DFT results

Q: What does r2SCAN give for Ba4RhO6 (I4/mmm)?
A: The real permittivity ε′ at 633 nm is 3.4 and the imaginary dielectric function ε_2(633 nm) is 2.5.

Task: estimate the r2SCAN result for ordered LaGa0.5Al1.5 (Pmm2, no. 25).
Answer: real permittivity ε′ at 633 nm 4.6 and imaginary dielectric function ε_2(633 nm) 16

Q: What does r2SCAN give for Ag1 La2 Zn3 (Fmmm, no. 69)?
A: The real permittivity ε′ at 633 nm is -11 and the imaginary dielectric function ε_2(633 nm) is 15.

Task: estimate the r2SCAN result for Co2 Sc1 Zr6 (Immm, no. 71).
Answer: real permittivity ε′ at 633 nm -1.9 and imaginary dielectric function ε_2(633 nm) 22

Q: What does r2SCAN give for Al1 Hf1 Mo1 (Imma, no. 74)?
A: The real permittivity ε′ at 633 nm is -3.6 and the imaginary dielectric function ε_2(633 nm) is 24.

Task: estimate the r2SCAN result for MgZn6Ga8 (R-3).
Answer: real permittivity ε′ at 633 nm -38 and imaginary dielectric function ε_2(633 nm) 27

Task: estimate the r2SCAN result for Fe6 Pt1 Rh1 (P4/mmm, no. 123).
Answer: real permittivity ε′ at 633 nm -4.4 and imaginary dielectric function ε_2(633 nm) 21

Task: estimate the r2SCAN result for Cu1 P4 Ru6 (P-6m2, no. 187).
Answer: real permittivity ε′ at 633 nm 3.8 and imaginary dielectric function ε_2(633 nm) 27

Task: estimate the r2SCAN result for Al4 Ba1 Mg8 (I4/mmm, no. 139).
Answer: real permittivity ε′ at 633 nm -23 and imaginary dielectric function ε_2(633 nm) 24

Task: estimate the r2SCAN result for Ge1 Rh3 Zn2 (P-3m1, no. 164).
Answer: real permittivity ε′ at 633 nm 4.7 and imaginary dielectric function ε_2(633 nm) 18

Q: What does r2SCAN+rVV10 give for Bi3 Ca2 (Immm, no. 71)?
A: The real permittivity ε′ at 633 nm is 2.1 and the imaginary dielectric function ε_2(633 nm) is 18.

Task: estimate the r2SCAN result for SrAu3Ge2 (C2/m).
Answer: real permittivity ε′ at 633 nm -4.2 and imaginary dielectric function ε_2(633 nm) 18

Q: What does r2SCAN give for Ca4 Mg3 (R-3, no. 148)?
A: The real permittivity ε′ at 633 nm is -8.1 and the imaginary dielectric function ε_2(633 nm) is 5.5.

Task: estimate the r2SCAN result for Ru5 Ta1 (P-62m, no. 189).
Answer: real permittivity ε′ at 633 nm -11 and imaginary dielectric function ε_2(633 nm) 46

Task: estimate the r2SCAN result for Ni3 Ta2 Zn1 (P6_3/mmc, no. 194).
Answer: real permittivity ε′ at 633 nm -2.8 and imaginary dielectric function ε_2(633 nm) 27

Q: What does r2SCAN give for C2 Cu1 N1 Zr4 (R-3m, no. 166)?
A: The real permittivity ε′ at 633 nm is 5.5 and the imaginary dielectric function ε_2(633 nm) is 18.

Q: What does r2SCAN give for Co3 Ga1 (Immm, no. 71)?
A: The real permittivity ε′ at 633 nm is -6.6 and the imaginary dielectric function ε_2(633 nm) is 15.

Task: estimate the r2SCAN result for In1 La3 Sn6 (Cmmm, no. 65).
Answer: real permittivity ε′ at 633 nm -5.1 and imaginary dielectric function ε_2(633 nm) 21

Q: What does r2SCAN give for Al1 Ga3 Ir4 Y2 (P-4m2, no. 115)?
A: The real permittivity ε′ at 633 nm is 2.1 and the imaginary dielectric function ε_2(633 nm) is 23.

Q: What does r2SCAN give for Al1 Ru2 Sc1 (Imm2, no. 44)?
A: The real permittivity ε′ at 633 nm is 6.3 and the imaginary dielectric function ε_2(633 nm) is 23.

Q: What does r2SCAN give for Au1 Cu1 Sb2 (Amm2, no. 38)?
A: The real permittivity ε′ at 633 nm is -4.7 and the imaginary dielectric function ε_2(633 nm) is 16.

Q: What does r2SCAN+rVV10 give for Am2Bi (I4/mmm)?
A: The real permittivity ε′ at 633 nm is 6.3 and the imaginary dielectric function ε_2(633 nm) is 8.4.

Task: estimate the r2SCAN result for LaZnGe (P-6m2).
Answer: real permittivity ε′ at 633 nm 2.6 and imaginary dielectric function ε_2(633 nm) 11

Q: What does r2SCAN+rVV10 give for SrBi (P4/mmm)?
A: The real permittivity ε′ at 633 nm is 0.93 and the imaginary dielectric function ε_2(633 nm) is 6.5.